We ran r2SCAN on tetragonal Ti5S4 [I4/m, no. 87] and found that its DOS at the Fermi level is 0.82 per eV per atom.
When monoclinic ScMg2Au6 [C2/c, no. 15] is calculated with r2SCAN, the DOS at the Fermi level is 0.36 per eV per atom.
We ran r2SCAN on orthorhombic SrFeGa4 [Pmma, no. 51] and found that its DOS at the Fermi level is 0.37 per eV per atom.
When orthorhombic Sr2Au2Pb [Cmmm, no. 65] is calculated with r2SCAN, the DOS at the Fermi level is 0.48 per eV per atom.
We ran r2SCAN on orthorhombic NbCoNiRh [Pmmm, no. 47] and found that its DOS at the Fermi level is 0.31 per eV per atom.
We ran r2SCAN on Sr3Au4In4 [Immm] and found that its DOS at the Fermi level is 0.36 per eV per atom.
We ran r2SCAN on monoclinic Pt8ZnB2 [C2/m, no. 12] and found that its DOS at the Fermi level is 0.42 per eV per atom.
We ran r2SCAN on rhombohedral La2Ru3Si [R-3m, no. 166] and found that its DOS at the Fermi level is 0.67 per eV per atom.
We ran r2SCAN on monoclinic In5Sn4Bi2 [C2/m, no. 12] and found that its DOS at the Fermi level is 0.45 per eV per atom.
We ran r2SCAN+rVV10 on rhombohedral Y4As3 [R-3m, no. 166] and found that its DOS at the Fermi level is 0.38 per eV per atom.
When tetragonal Ca2MgZn4Ga3 [P-4m2, no. 115] is calculated with r2SCAN, the DOS at the Fermi level is 0.38 per eV per atom.
We ran r2SCAN on CeAm5N6 [C2/m] and found that its DOS at the Fermi level is 0.70 per eV per atom.
When Ti3Ni3Pd [P63/m] is calculated with r2SCAN, the DOS at the Fermi level is 0.94 per eV per atom.
When orthorhombic LaPd2Ga4 [Pnma, no. 62] is calculated with r2SCAN, the DOS at the Fermi level is 0.36 per eV per atom.
We ran r2SCAN+rVV10 on monoclinic Ba7SrPd3 [Cm, no. 8] and found that its DOS at the Fermi level is 0.49 per eV per atom.
When orthorhombic HfTi2NiRh2Al3 [Amm2, no. 38] is calculated with r2SCAN, the DOS at the Fermi level is 0.21 per eV per atom.
We ran r2SCAN on orthorhombic Y2ZrCu4Si4 [Immm, no. 71] and found that its DOS at the Fermi level is 0.29 per eV per atom.
We ran r2SCAN on monoclinic CaRhSi [P21/c, no. 14] and found that its DOS at the Fermi level is 0.31 per eV per atom.
We ran r2SCAN on cubic Mn5Al8 [I-43m, no. 217] and found that its DOS at the Fermi level is 0.35 per eV per atom.
When monoclinic La4RhSb [C2/c, no. 15] is calculated with r2SCAN, the DOS at the Fermi level is 0.72 per eV per atom.
When rhombohedral Sc2Ru3Ga [R-3m, no. 166] is calculated with r2SCAN, the DOS at the Fermi level is 0.62 per eV per atom.
We ran r2SCAN on tetragonal LaNi2SnGe [P4/nmm, no. 129] and found that its DOS at the Fermi level is 0.62 per eV per atom.
We ran r2SCAN on trigonal Ba3ScNb2O9 [P-3m1, no. 164] and found that its DOS at the Fermi level is 0.23 per eV per atom.
We ran r2SCAN on tetragonal BaPt4Ga2 [P42/mnm, no. 136] and found that its DOS at the Fermi level is 0.47 per eV per atom.